Simulation summary

According to r2SCAN meta-GGA, Ruddlesden–Popper Sr4Ru3O10 (Cmce, no. 64) has a volumetric mass density of 6.20 g/cc.